DFT results

| Formula | Space group | Case | experimental value | Method | Result |
|---|---|---|---|---|---|
| B20 MnSi | - | at a pressure of 5 GPa | MnSi (P213) at ambient pressure: saturation moment per atom 0.2 μB (magnetization measurement) | PBEsol | total magnetic moment per atom 0.4 μB/atom |
| YAgOSe | P4/nmm, tetragonal | - | - | r2SCAN shifted to the HSE06 gap | long-wavelength refractive index 2.59; ε_inf 6.70; refractive index at a wavelength of 589 nm 2.87; long-wavelength birefringence 0.045; birefringence at 589 nm 0.061; threshold energy for direct absorption of 1 per micrometer 2.05 eV |